Q: What does r²SCAN give for LaRuGeSi (P21/m)?
A: The ΔH_f is -0.91 eV atom⁻¹.

Task: estimate the r²SCAN result for CaPdSn3 (I4mm) (no spin).
Answer: ΔH_f -0.49 eV atom⁻¹

Q: What does r2SCAN+U give for Ti2O2(PO4) (C2/m)?
A: The ΔH_f is -2.85 eV atom⁻¹.

Q: What does GGA-PBEsol give for La2O2Te (I4/mmm)?
A: The ΔH_f is -3.06 eV atom⁻¹.